{"formula": "Bi2O2Se", "sg": "C2/c", "case": "interstitial Se, in the growth that favours it most", "xc": "r2SCAN+rVV10 with HSE06 band edges", "remark": "further charges may be stable", "defect formation energy at mid-gap [eV]": 1.63}
{"formula": "PrErH2Cl4", "sg": "P-6m2, #187", "case": "Mg replacing Er, in equilibrium with the phases into which the crystal would decompose", "xc": "r2SCAN+rVV10 with HSE06 band edges", "defect formation energy at mid-gap [eV]": 2.96}
{"formula": "alpha-quartz-type GaAsO4", "sg": "P3121", "case": "Ga on As's site, in the growth that favours it most", "xc": "r2SCAN with HSE06 band edges", "defect formation energy at mid-gap [eV]": 4.49}
{"formula": "In3PO4", "sg": "P6_3, #173", "case": "In self-interstitial, in the growth that favours it most", "xc": "r2SCAN with HSE06 band edges", "defect formation energy at mid-gap [eV]": 0.85}
{"formula": "MgCd2Se2S", "sg": "Cmc2_1, #36", "case": "N replacing S, in the growth that favours it most", "xc": "r2SCAN+rVV10 with HSE06 band edges", "remark": "further charges may be stable", "defect formation energy at mid-gap [eV]": 2.13}
{"formula": "In3AlSb4", "sg": "P-43m", "case": "Pr on In's site, in the growth that favours it most", "xc": "r2SCAN+rVV10 with HSE06 band edges", "defect formation energy at mid-gap [eV]": 2.19}
{"formula": "Ba4Nb2O9 (barium niobium oxide)", "sg": "P6_3/m, #176", "case": "K replacing Ba, site 4f at 1/3 2/3 0.14, in the growth that favours it most", "xc": "r2SCAN with HSE06 band edges", "remark": "further charges may be stable", "defect formation energy at mid-gap [eV]": -0.34}
{"formula": "Na2Cu2ZrS4 (sodium copper zirconium sulfide)", "sg": "C2/m, #12", "case": "Na vacancy, in the growth that favours it most", "xc": "r2SCAN with HSE06 band edges", "remark": "further charges may be stable", "defect formation energy at mid-gap [eV]": 0.30}
{"formula": "YAgTe2 (yttrium silver telluride)", "sg": "P-42_1m, #113", "case": "N replacing Te, in the growth that favours it most", "xc": "r2SCAN+rVV10 with HSE06 band edges", "defect formation energy at mid-gap [eV]": 1.77}
{"formula": "Ga4AsP3", "sg": "P-43m, #215", "case": "P vacancy, in the growth that favours it most", "xc": "r2SCAN with HSE06 band edges", "defect formation energy at mid-gap [eV]": 2.46}
{"formula": "CaIn2P2 (calcium indium phosphide)", "sg": "P6_3/mmc, #194", "case": "Si replacing P, in the growth that favours it most", "xc": "r2SCAN with HSE06 band edges", "defect formation energy at mid-gap [eV]": 0.30}
{"formula": "TeSe2", "sg": "R-3m, #166", "case": "Al replacing Te, in the growth that favours it most", "xc": "r2SCAN+rVV10 with HSE06 band edges", "remark": "further charges may be stable", "defect formation energy at mid-gap [eV]": 0.19}
{"formula": "Li3AlN2 (lithium aluminum nitride)", "sg": "Ia-3, #206", "case": "H interstitial defect, in the growth that favours it most", "xc": "r2SCAN with HSE06 band edges", "remark": "further charges may be stable", "defect formation energy at mid-gap [eV]": 1.45}
{"formula": "chalcopyrite CuInSe2", "case": "Cu vacancy, in the growth that favours it most", "xc": "r2SCAN with HSE06 band edges", "defect formation energy at mid-gap [eV]": 0.09}
{"formula": "Ag2InAlTe4 (silver indium aluminum telluride)", "sg": "I-4, #82", "case": "N replacing Te, in the growth that favours it most", "xc": "r2SCAN+rVV10 with HSE06 band edges", "defect formation energy at mid-gap [eV]": 3.48}
{"formula": "HgP2 (mercury phosphide)", "sg": "P4_32_12, #96", "case": "Se replacing P, site 8b at 0.02 0.02 0.63, in the growth that favours it most", "xc": "r2SCAN with HSE06 band edges", "defect formation energy at mid-gap [eV]": 0.88}
{"formula": "Cu(C4H4N2)(SCN)", "sg": "P2_1, #4", "case": "Si replacing N, site 2a at 0.23 0.88 0.29, in equilibrium with the phases into which the crystal would decompose", "xc": "r2SCAN+rVV10 with HSE06 band edges", "defect formation energy at mid-gap [eV]": 3.74}
{"formula": "Mg3ZnO4 (magnesium zinc oxide)", "sg": "Pmmm, #47", "case": "Cl replacing O, site 2s at 0.5 0 0.24, in the growth that favours it most", "xc": "r2SCAN with HSE06 band edges", "defect formation energy at mid-gap [eV]": 2.56}
{"formula": "chalcopyrite CuGaTe2", "case": "Ga antisite on the Te site, in the growth that favours it most", "xc": "r2SCAN+rVV10 with HSE06 band edges", "defect formation energy at mid-gap [eV]": 2.02}
{"formula": "Cd2ZnTe2Se", "sg": "Cmc2_1, #36", "case": "Cd antisite on the Zn site, in the growth that favours it most", "xc": "r2SCAN+rVV10 with HSE06 band edges", "defect formation energy at mid-gap [eV]": -0.05}
{"formula": "AgMg2InTe4 (silver magnesium indium telluride)", "sg": "I-42m, #121", "case": "Sm replacing Ag, in the growth that favours it most", "xc": "r2SCAN+rVV10 with HSE06 band edges", "remark": "further charges may be stable", "defect formation energy at mid-gap [eV]": 2.12}
{"formula": "BiSe2 (bismuth selenide)", "sg": "C2/m, #12", "case": "N replacing Se, site 4i at 0.39 0 0.93, in the growth that favours it most", "xc": "r2SCAN+rVV10 with HSE06 band edges", "defect formation energy at mid-gap [eV]": 3.62}
{"formula": "Ag10Si3S11", "sg": "P-1", "case": "F on S's site, site 2i at 0.28 0.16 0.61, in the growth that favours it most", "xc": "r2SCAN with HSE06 band edges", "defect formation energy at mid-gap [eV]": 1.02}
{"formula": "CuMg2AlSe4", "sg": "I-42m", "case": "Se vacancy, in the growth that favours it most", "xc": "r2SCAN with HSE06 band edges", "defect formation energy at mid-gap [eV]": 3.13}
{"formula": "Ca4(CN2)N2", "sg": "Pnma, #62", "case": "H interstitial defect, in the growth that favours it most", "xc": "r2SCAN with HSE06 band edges", "defect formation energy at mid-gap [eV]": 0.38}
{"formula": "ZnBe3Se4 (zinc beryllium selenide)", "sg": "P-43m, #215", "case": "Se antisite on the Zn site, in the growth that favours it most", "xc": "r2SCAN with HSE06 band edges", "remark": "further charges may be stable", "defect formation energy at mid-gap [eV]": 2.38}
{"formula": "Cu2CdSnTe3S", "sg": "Cm", "case": "N on S's site, in the growth that favours it most", "xc": "r2SCAN+rVV10 with HSE06 band edges", "defect formation energy at mid-gap [eV]": 2.63}
{"formula": "Mg2(BO3)F", "sg": "Pnma, #62", "case": "F antisite on the O site, site 4c at 0.03 0.25 0.86, in the growth that favours it most", "xc": "r2SCAN with HSE06 band edges", "defect formation energy at mid-gap [eV]": 0.67}
{"formula": "BaSbO2Cl", "sg": "Cmcm, #63", "case": "O antisite on the Cl site, in the growth that favours it most", "xc": "r2SCAN with HSE06 band edges", "remark": "further charges may be stable", "defect formation energy at mid-gap [eV]": 1.08}
{"formula": "LiTlNd2Mo4O16", "sg": "C2/c, #15", "case": "O vacancy, site 8f at 0.23 0.16 0.87, in the growth that favours it most", "xc": "r2SCAN with HSE06 band edges", "defect formation energy at mid-gap [eV]": 0.76}
{"formula": "orthorhombic CaSnO3", "case": "Ca self-interstitial, in the growth that favours it most", "xc": "r2SCAN with HSE06 band edges", "remark": "further charges may be stable", "defect formation energy at mid-gap [eV]": 3.16}
{"formula": "SrCaNF", "sg": "R3m, #160", "case": "Co replacing Ca, in the growth that favours it most", "xc": "r2SCAN with HSE06 band edges", "defect formation energy at mid-gap [eV]": 1.49}